* VOF3 (Cmc2_1, No. 36): r²SCAN+rVV10 hole DOS effective mass 26 m₀, effective density of states at the valence band edge at room temperature 3.4e+21 cm⁻³, energy spacing of the two uppermost valence bands 0.00 eV
* RhGeS3 (C2/m): r²SCAN+rVV10 hole DOS effective mass 0.71 m₀, effective density of states at the valence band edge at room temperature 1.5e+19 cm⁻³, energy spacing of the two uppermost valence bands 0.65 eV
* Er(NO3)3 (P21/c): r²SCAN+rVV10 hole DOS effective mass 9.3 m₀, effective density of states at the valence band edge at room temperature 7.1e+20 cm⁻³, energy spacing of the two uppermost valence bands 0.00 eV
* ZrSeSBr2 (P-1, No. 2): r²SCAN+rVV10 hole DOS effective mass 2.9 m₀, effective density of states at the valence band edge at room temperature 1.2e+20 cm⁻³, energy spacing of the two uppermost valence bands 0.47 eV
* C2H7NaO4S2 (Pna21): r²SCAN+rVV10 hole DOS effective mass 5.9 m₀, effective density of states at the valence band edge at room temperature 3.6e+20 cm⁻³, energy spacing of the two uppermost valence bands 0.00 eV
* Pb2Pt3O8 (C2/m, No. 12): r²SCAN+rVV10 hole DOS effective mass 3.3 m₀, effective density of states at the valence band edge at room temperature 1.5e+20 cm⁻³, energy spacing of the two uppermost valence bands 0.46 eV
* C8H22I6N2Pb (P2_1/c, No. 14): r²SCAN+rVV10 hole DOS effective mass 1.0 m₀, effective density of states at the valence band edge at room temperature 2.6e+19 cm⁻³, energy spacing of the two uppermost valence bands 0.31 eV
* ZrS2Br2 (P-1, No. 2): r²SCAN+rVV10 hole DOS effective mass 3.7 m₀, effective density of states at the valence band edge at room temperature 1.8e+20 cm⁻³, energy spacing of the two uppermost valence bands 0.46 eV
* TiCl3 (C2/m, No. 12): r²SCAN+U+rVV10 hole DOS effective mass 14 m₀, effective density of states at the valence band edge at room temperature 1.3e+21 cm⁻³, VB1–VB2 splitting in the spin channel of the VBM 0.00 eV
* VCl2F (C2/m, No. 12): r²SCAN+U+rVV10 hole DOS effective mass 10 m₀, effective density of states at the valence band edge at room temperature 7.9e+20 cm⁻³, VB1–VB2 splitting in the spin channel of the VBM 0.01 eV
* CoSb2O3I2 (P-1, No. 2): r²SCAN+U+rVV10 hole DOS effective mass 2.1 m₀, effective density of states at the valence band edge at room temperature 7.4e+19 cm⁻³, VB1–VB2 splitting in the spin channel of the VBM 0.04 eV